Simulation summary

r2SCAN meta-GGA run on magnesium telluride (MgTe) (space group F-43m, no. 216), gallium-on-magnesium substitution (GaMg), site fraction 1/16 finished: net spin moment of the cell = 1 μB, largest spin moment on one atom = 0.248 μB
DFT (PBEsol) run on two-layer pseudowollastonite (calcium metasilicate), sodium-on-calcium substitution (NaCa) (site 1 of 2), site fraction 1/6 finished: net spin moment of the cell = 0.974 μB, largest spin moment on one atom = 0.077 μB
DFT (PBEsol) run on In2 O5 Si1 (space group P-1, no. 2), lead-on-indium substitution (PbIn) (site 4 of 4), site fraction 1/8 (remark: doubtful) finished: net spin moment of the cell = 0.333 μB, largest spin moment on one atom = 0.061 μB
DFT-LDA run on Al1 Ga1 S3 (space group P1, no. 1), neutral vacancy on the aluminum sublattice (VAl) (4-fold site), 30 atoms per supercell finished: net spin moment of the cell = 1 μB, largest spin moment on one atom = 0.515 μB
r2SCAN meta-GGA run on Co2 Ga1 Sc3 (space group P4/mmm, no. 123), neutral vacancy on the scandium sublattice (VSc) (13-fold site), 24 atoms per supercell (remark: doubtful) finished: net spin moment of the cell = 2.957 μB